We ran DFT-r2SCAN on monoclinic Na3PuV2S6 (space group #12) and found that its Pu local moment is 4.31 μB and its V local moment is 2.03 μB.
When orthorhombic HfSi(210)/rhombohedral Ga2O3(01-12) is calculated with r2SCAN+rVV10 with HSE06 band edges (remark: this method failed a lab check: a barrier's change between two metals on one substrate), the electron Schottky barrier is 0.36 eV and the hole Schottky barrier is 4.27 eV.